Q: What does r²SCAN+U give for Magnéli phase O13Ti7?
A: The unit cell volume is 426.0 Å³, the number of atoms in the cell is 40 and the volume per atom is 10.65 Å³.

Q: What does MACE-MPA-0 (machine-learned potential) give for GeV [P2_13]?
A: The unit cell volume (Z = 4) is 114.6 Å³.

Q: What does PET-MAD-S 1.6 (machine-learned potential) give for GeO8Zr3 [C2/m]?
A: The conventional cell volume (Z = 2) is 285.6 Å³ and the volume per atom is 11.90 Å³.

Q: What does PET-MAD-S 1.6 (machine-learned potential) give for marcasite-type OsP2?
A: The unit cell volume (6 atoms) is 88.23 Å³ and the volume per atom is 14.70 Å³.

Task: estimate the rVV10 result for CSe2TaV [P3m1].
Answer: unit-cell volume (5 atoms) 83.27 Å³

Task: estimate the MACE-MPA-0 (machine-learned potential) result for NbCo2 [P63/mmc].
Answer: conventional cell volume (12 atoms) 154.2 Å³ and volume per atom 12.85 Å³

Q: What does PBE+D3(BJ) give for GaSeTeTl [P-6m2]?
A: The unit cell volume is 241.4 Å³, the number of formula units Z is 2 and the volume per atom is 30.18 Å³.

Task: estimate the r²SCAN+D3(BJ) result for 3R-MoS2 [R3m].
Answer: unit cell volume (hexagonal axes, Z = 3) 160.3 Å³